First-principles data

indium telluride chloride [P21/c, No. 14] was studied in r2SCAN+rVV10, where its unit cell volume (24 atoms) equals 743.5 Å³.
Within r2SCAN+rVV10, KNa5As2 [Immm, No. 71] is found to have a unit cell volume of 488.6 Å³ and a number of formula units Z of 2.
Cd5Zn2Se3Te4 [R3m] was studied in Stillinger-Weber (force field), where its unit cell volume (hexagonal axes) equals 1244 Å³, its number of formula units Z equals 3 and its volume per atom equals 29.61 Å³.
Within r2SCAN+rVV10, CsTl3In2I6 [C2/m] is found to have a unit cell volume of 1053 Å³, a number of formula units Z of 2 and a volume per atom of 43.86 Å³.